DFT results

Q: What does r²SCAN give for CsIBr₆ (P1̄) (P1 before optimization)?
A: The energy relative to the P-1 structure is -0.01 meV/atom.